Simulation summary

formula	space group	case	method	tensile surface stress averaged over directions [N/m]
WTa2	I4/mmm, no. 139	(110) facet, WTa2-terminated, with WTa2 beneath	r²SCAN	3.4
MgLa2O4	I4/mmm, no. 139	(101) facet, terminated by a half-occupied layer of MgO, with O beneath	r²SCAN	0.5